Calculations on PtAu₃Zn₈ (#69) with r2SCAN yield an absorption cross section per particle volume (C_abs/V) for a small sphere immersed in water, 400 to 700 nm of 18 μm²/μm³ and an absorption cross section per particle volume (C_abs/V) for a small sphere immersed in water, 700 to 1350 nm of 2.6 μm²/μm³. Calculations on HfSn₃O₈ (#47) with r2SCAN yield a ρ of 7.50 g cm⁻³ and a crystal binding energy relative to isolated atoms of 5.58 eV per atom. Calculations on ScPdSn₄ (#140) with r2SCAN (remark: metallic, and in good metals electrons carry most of the heat) yield a B/G ratio of 2.54, a P-wave velocity V_P of 3.89 km/s, a shear-wave speed c_s of 1.98 km/s, an average sound velocity of 2.22 km/s, a Debye temperature of 231 K and a glass limit of κ_lat of 0.54 W m-1 K-1. Calculations on BaSr2Bi2 (P-3m1) with r2SCAN+rVV10 yield an absolute value of the nuclear quadrupole coupling constant of strontium of 14.8 MHz, a highest pure quadrupole resonance frequency of strontium of 2.46 MHz, an EFG tensor eigenvalue V_zz for Bi of 5.94 ×10²¹ V/m², an asymmetry parameter of the electric field gradient at Bi of 0.00, an absolute value of the nuclear quadrupole coupling constant of bismuth of 60.6 MHz and a highest pure quadrupole resonance frequency of bismuth of 10.1 MHz. With r2SCAN, we obtain for Cu₃InSe₄ (#121) a density of states at the Fermi level of 0.72 per eV per atom. Calculations on a neutral vacant platinum site (Va(Pt)) in PtAu (#194) (48-atom supercell, Pt-rich conditions) with vdW-DF3-opt2 (remark: doubtful: it includes the strain energy of another functional's geometry) yield an E_form of 1.31 eV. With r2SCAN, we obtain for Na₃Fe₂S₄ (#62) a bulk modulus B of 27 GPa. With r2SCAN, we obtain for Sc₆NbIn₅ (#65) a distance between the nearest scandium and indium atoms of 2.91 Å and a distance between the nearest scandium and niobium atoms of 2.98 Å.